Simulation summary

DFT (r2SCAN) predicts that BaLu2O4 [#62] (at 300 kelvin) has an ω at 50% κ_ph accumulation (100 nm grains) of 84 cm-1 and an ω at 90% κ_ph accumulation (100 nm grains) of 147 cm-1.